With r2SCAN+rVV10, we obtain for BaSO4 (P4/nmm) a mass per unit volume of 4.58 g/cc, a decomposition energy (negative if stable) of 133 meV per atom and an atomization energy per atom of 5.16 eV/atom. Experiment gives BaSO4 (Pnma) a cohesive energy of 2929 kJ/mol (298 K, standard enthalpy of atomisation). Experiment gives BaSO4 (rhombic, Pnma) a density of 4.5 g/cm³.
Calculations on the point defect Co_Cd in tetragonal CdSiP₂ (I-42d) with r2SCAN with HSE06 band edges yield a ZPL (h⁺ capture at q = -1) of 1.33 eV, an E_rel (h⁺ capture at q = -1) of 0.20 eV, an avg. phonon energy (h⁺ capture at q = -1) of 30 meV, a lower limit on the Huang–Rhys factor for hole capture by a center of charge -1 of 6.7, a classical barrier height Eb for nonradiative h⁺ capture at q = -1 of 1.58 eV and a free-to-bound emission peak (radiative hole capture, initial q = -1) of 1.13 eV.
Calculations on Mg3In (I4/mmm) with DFT (r2SCAN) yield an In 5s PDOS at EF (states/eV/In atom) of 0.062 and an In 5p PDOS at EF (states/eV/In atom) of 0.54.
Calculations on monoclinic V₂Cr₄C₃P₃ (C2/c) with DFT (r2SCAN) yield a n(V 3d) per atom summed over filled states of 3.9, a vanadium 3d band centre (filled states only, Fermi level at zero) of -3.11 eV, a n(Cr 3d) per atom summed over filled states of 5.1, a chromium 3d band centre (filled states only, Fermi level at zero) of -2.92 eV, a n(C 2p) per atom summed over filled states of 3.3 and a carbon 2p band centre (filled states only, Fermi level at zero) of -4.60 eV.